* Pd14PtSe in Amm2: r2SCAN meta-GGA E_above_hull 78 meV atom⁻¹, cohesive energy of the solid 4.08 eV per atom, density of states at the Fermi energy 1.32 per eV per atom, bare electronic specific heat coefficient γ 49.8 mJ/(mol K²), crystal density 12.05 g/cm3, formation energy E_f calculated with spin–orbit coupling (SOC) 0.015 eV per atom
* Sr2AuSn in P4/mmm: r2SCAN meta-GGA E_above_hull 72 meV atom⁻¹, cohesive energy of the solid 3.30 eV per atom, density of states at the Fermi energy 0.42 per eV per atom, bare electronic specific heat coefficient γ 4.00 mJ/(mol K²), crystal density 6.76 g/cm3, formation energy E_f calculated with spin–orbit coupling (SOC) -0.731 eV per atom
* tetragonal In2PtNi2Sc5 in No. 127: r2SCAN meta-GGA E_above_hull 63 meV atom⁻¹, cohesive energy of the solid 4.64 eV per atom, density of states at the Fermi energy 0.64 per eV per atom, bare electronic specific heat coefficient γ 15.1 mJ/(mol K²), crystal density 6.62 g/cm3, formation energy E_f calculated with spin–orbit coupling (SOC) -0.649 eV per atom
* tetragonal Ca2Ge7O16 in No. 117: r2SCAN, harmonic, at constant volume lattice specific heat at 298 K in the harmonic approximation (r2SCAN) 440 J/(mol K)
* SrNiPdSi in R3m: PBEsol+DMFT Sommerfeld coefficient 6.316 mJ/(mol K²)
* hexagonal Sn6Nb6Tb in No. 191: r2SCAN meta-GGA (remark: 4f levels left out) E_above_hull 0.0 meV atom⁻¹, density of states at the Fermi energy 0.17 per eV per atom, bare electronic specific heat coefficient γ 5.2 mJ/(mol K²), crystal density 8.53 g/cm3, formation energy E_f calculated with spin–orbit coupling (SOC) -0.364 eV per atom
* PdSn2 with Al substituted for 3 of the 16 Sn atoms: r2SCAN meta-GGA (V_compound − V_elements)/V_elements -5.46 %, formation energy -0.4462 eV/atom, energy relative to competing phases 0.0493 eV/atom
* cubic PtCo4Mo in No. 216: PBEsol+DMFT Sommerfeld coefficient 50.988 mJ/(mol K²)